First-principles data

Task: estimate the r2SCAN with HSE06 band edges result for an Au3In/zinc oxide (10-10) Schottky contact (remark: this method failed its lab check).
Answer: φBn 0.00 eV and φBp 2.50 eV

Task: estimate the r2SCAN+rVV10 with HSE06 band edges result for a Fm-3m niobium carbide (100) contact to I41/amd thorium silicate (110) (remark: this method failed a lab check: a barrier's change between two metals on one substrate).
Answer: φBn 2.09 eV and φBp 4.71 eV

Q: What does r2SCAN+rVV10 with HSE06 band edges give for P41212 Ti5Si4(001) on I-42d SiO2(001) (remark: this method failed a lab check: a barrier's change between two metals on one substrate)?
A: The φBn is 2.07 eV and the φBp is 5.75 eV.

Task: estimate the r2SCAN with HSE06 band edges result for MoSi2 on ZnO(10-10) (remark: this method failed its lab check).
Answer: φBn -0.11 eV and φBp 2.61 eV

Task: estimate the DFT (r2SCAN) result for B in place of Si at the interface of NiSi2(001) on Si(001) (1.69×10¹⁴ per cm²) (remark: a nearly equal site gives another shift; an idealized interface; this method failed its lab check).
Answer: Schottky barrier height for electrons, φBn 0.55 eV and φB,p 0.23 eV

Q: What does r2SCAN+rVV10 with HSE06 band edges give for I4/mmm HfH2(101) on I-4 ZnIn2Se4(001) (remark: this method failed a lab check: a barrier's change between two metals on one substrate)?
A: The φBn is 0.40 eV and the φBp is 1.42 eV.

Task: estimate the r2SCAN with HSE06 band edges result for a Zr3Cu4Si2/silicon(111) Schottky contact (remark: this method failed its lab check).
Answer: φBn 0.04 eV and φBp 1.08 eV

When ZrSi2 on Si is measured, the Schottky barrier for electrons is 0.55 eV (n-type by convention) and the Schottky barrier for holes is 0.55 eV (p-type Si).
Q: What does r2SCAN with HSE06 band edges give for a zirconium disilicide/silicon(001) Schottky contact?
A: The φBn is 0.330 eV and the φBp is 0.789 eV.

Q: What does r2SCAN with HSE06 band edges give for W5Si3 on ZnO(10-10) (remark: this method failed its lab check)?
A: The φBn is -0.07 eV and the φBp is 2.57 eV.

Q: What does r2SCAN+rVV10 with HSE06 band edges give for monolayer PtTe2 on Re(0001) (remark: this method failed a lab check: a barrier's change between two contacts, against spectra)?
A: The φBn is 0.891 eV and the φBp is -0.240 eV.

Task: estimate the r2SCAN with HSE06 band edges result for ZrC on GaSb(001) (remark: this method failed a lab check: a barrier's change between two contacts on one III–V crystal; this method failed a lab check: a barrier's change between two nitrides or other such compounds on Si or Ge).
Answer: φBn 0.26 eV and φBp 0.28 eV

Q: What does r2SCAN+rVV10 with HSE06 band edges give for a Pbam Y4C5(100) contact to Fm-3m potassium hydride (110) (remark: this method failed a lab check: a barrier's change between two metals on one substrate)?
A: The φBn is 1.29 eV and the φBp is 3.22 eV.

Q: What does hybrid DFT (HSE06) give for interfacial Bi_Si in the C49-TiSi2(021)/Si(110) contact (2D concentration of 1.19×10¹⁴ atoms per cm²) (remark: an idealized interface; the same calculation in r2SCAN failed its lab check)?
A: The Schottky barrier height for electrons, φBn is 0.42 eV and the φB,p is 0.73 eV.

Task: estimate the r2SCAN with HSE06 band edges result for an Er3Si5/silicon(111) Schottky contact, with Pd segregation (remark: this method failed its lab check; 4f levels left out).
Answer: φBn 0.11 eV and φBp 1.00 eV

Q: What does r2SCAN with hybrid band edges give for the a-Ta2O5/ML molybdenum disulfide interface (remark: a learned potential made the glass; this method failed its lab check)?
A: The ΔEc (Ta2O5 relative to MoS2) is 1.16 eV and the ΔEv (MoS2 relative to Ta2O5) is 2.431 eV.

Q: What does r2SCAN+rVV10 with HSE06 band edges give for a Fddd titanium digermanide (111) contact to Pm-3m uranium trioxide (110) (remark: this method failed a lab check: a barrier's change between two metals on one substrate)?
A: The φBn is 0.40 eV and the φBp is 1.94 eV.